Formula, Space group, Method, Volume of the unit cell [Å³], Number of atoms in the cell
Ba2Zn2PBiO, Cm, PBEsol, 332.7, 14